Computed values

At the HSE06+D3 level, In7AlSb24S48 (space group Cm) shows an E_form of -0.3 eV/atom.
According to DFT (PBEsol), DyIrSi3 (space group I4mm) (-2% uniaxial strain along [100]) has a cell length c of 9.863 Å, a calculated density of 8.773 g/cm³, an average nearest-neighbor distance of 2.468 Å, a d_min(Ir–first shell) of 2.320 Å, a maximum first-shell bond length around iridium of 2.355 Å and an average strain perpendicular to the loading direction of 0.552 %.
At the r2SCAN+rVV10 level, RbHoO2(10-14) on top of K2Se(110) shows a work of separation (WoS) of 0.402 J m⁻², a shortest film–substrate distance of 2.67 Å and an interface dipole barrier of -0.0861 eV.
At the MACE-MPA-0+D3(BJ) (machine-learned potential) level, Mg6SeTe5 (space group R3, #146) (remark: without LO-TO splitting) shows a highest Γ-point phonon frequency of 266 cm⁻¹.
At the r2SCAN+rVV10 level, Cu(111) deposited on In2O3(01−12) (corundum type) (remark: this method failed a lab check: a work of adhesion's change between two substrates) shows an interfacial cleavage energy of 1.67 J m⁻², an effective work of adhesion min(W_sep, 2γ_metal) of 1.67 J m⁻² and a Young–Dupré contact angle of 95.7 deg.
At the HSE06 + spin-orbit coupling level, GaAl2Te3 (space group C2/m, #12) shows a Seebeck coefficient at zero doping and T = 900 K of -250 μV/K.
At the r2SCAN+rVV10 with HSE06 band edges level, Ag(111) deposited on C(110) (diamond type) shows a φBn of 3.93 eV.
According to r2SCAN+rVV10, BaZn2As2 (space group Fddd) has an energy separation between the two highest valence bands of 0.01 eV.